DFT results

Compound  Space group  Case  Functional  Remark  Density of states within about 0.2 eV of the Fermi level [states/eV per atom]
TiTa$_{4}$  R$\bar{3}$m  -  TASK  -  1.311
NbAg$_{7}$  Fm$\bar{3}$m  -  SCAN  doubtful: a missing or small moment may come from starting with too little spin, or none  1.110
Sc$_{3}$Zr  -  (0001) surface slab, approximately 8 Å thick, with Y on the outermost Sc sites  DFT (PBEsol)  -  1.558
V$_{6}$O  P$\bar{3}$1m  lattice parameters set to Fe$_{6}$O values  LDA+U  -  1.317